1. CN5Ta6 (space group Amm2): r2SCAN+SOC cell volume V 275.1 Å³, number of formula units Z 2
2. CdMg6O8Zn (space group P4/mmm): r²SCAN cell volume V 160.0 Å³, number of atoms in the cell 16